Calculated properties

## SnBiSe2 (space group P21/m)
PBEsol results
avg. NN distance at the Bi site (8 neighbors): 3.149 Å